At the PBEsol level, LiVBr<sub>4</sub> (space group I4<sub>1</sub>md, No. 109) shows a unit cell volume of 566.3 Å³ and a number of formula units Z of 4.

According to r2SCAN+D3(BJ), Sn<sub>2</sub>VSe<sub>5</sub>S (space group Cm, No. 8) has a unit cell volume of 433.9 Å³ and a number of atoms in the cell of 18.

According to PET-OMAD-S (machine-learned potential), indium(I) iodide (space group Cmcm, No. 63) has a unit-cell volume of 275.9 Å³ and a number of formula units Z of 4.

At the PBE level, PbAuI<sub>7</sub> (space group C2/c, No. 15) shows a unit cell volume (36 atoms) of 3470 Å³.